First-principles data

At the r²SCAN level, trinickel phosphide (No. 63) (remark: metallic, and in good metals electrons carry most of the heat) shows an electronic thermal conductivity by Wiedemann Franz at 300 K of 65 W/(m K), a bulk over shear modulus of 2.86, a longitudinal sound speed of 6.34 km/s, a transverse sound speed of 3.10 km/s, a mean sound speed of 3.48 km/s, a Debye temperature of 470 K and a minimum lattice thermal conductivity of 1.4 W/(m K).
At the r²SCAN level, Mg4Ga2Al (P-1) shows a resistivity times mean free path along worst axis of 19.5 ×10⁻¹⁶ Ω m².
At the r2SCAN with spin–orbit coupling level, holes in BaAgSF (No. 129) shows a highest power factor over relaxation time (300 K) of 14 ×10¹⁰ W/(m K² s), a highest power factor over relaxation time (600 K) of 25 ×10¹⁰ W/(m K² s) and a highest power factor over relaxation time (900 K) of 32 ×10¹⁰ W/(m K² s).
According to r2SCAN+rVV10, a-Zn28.5In6.1Ge5.7Si3.5O56.1 (remark: a learned potential made the glass) has an electronic dielectric constant of 3.84 and a static dielectric constant of 11.6.